- indium gallium zinc oxide (R3m), Bi dopant on a Ga site: DD-RSH-CAM (remark: further charges may be stable) zero-phonon line energy E_ZPL for capture of an electron by the defect with charge +2 2.36 eV, lattice relaxation energy for electron capture by the +2 charge state 1.05 eV, average phonon energy for electron capture in charge state +2 78 meV, S (Huang–Rhys, lower bound) for e⁻ capture at q = +2 13.5, classical energy barrier to non-radiative electron capture by the defect in charge state +2 0.41 eV, E_em (radiative e⁻ capture, initial charge +2) 1.31 eV
- monolayer PdS2 supported on ZrTe2: r2SCAN+rVV10 with HSE06 band edges (remark: this method failed a lab check: a barrier's change between two contacts, against spectra) barrier height Φ_Bn 0.989 eV, barrier height Φ_Bp 1.248 eV
- KHI2 (I4/mcm), under biaxial strain of +3% in the (001) plane, other dimensions fixed: GGA-PBEsol softest optical mode frequency at q = 0 (negative if unstable) 24.29 1/cm, average ε_∞ 3.490, polarization-averaged long-wavelength refractive index 1.868, optical anisotropy Δn (n_e − n_o) -0.282
- zirconium niobium antimonide ZrNb2Sb (Cmcm): r²SCAN Zr 4d orbital occupancy per atom 3.3, occupied Zr 4d band center relative to the Fermi level -2.09 eV, Nb 4d orbital occupancy per atom 4.2, occupied Nb 4d band center relative to the Fermi level -1.82 eV, Sb 5s orbital occupancy per atom 1.4, occupied Sb 5s band center relative to the Fermi level -10.57 eV
- NpIBr3 (Pmma): r2SCAN+rVV10 valence-band separation E_v1 − E_v2 within the VBM spin channel 0.06 eV
- Ni(BrO4)2·6H2O (P-3): r2SCAN+rVV10 elastic tensor component C15 0.8 GPa
- barium yttrium gallium sulfide Ba2YGaS5 (Cmc2_1): HSE theoretical smallest direct gap 2.66 eV, theoretical band gap in the presence of spin-orbit coupling 2.63 eV
- hafnium selenide Hf2Se3 (C2/m): r²SCAN Fermi-level DOS including spin-orbit effects 0.44 per eV per atom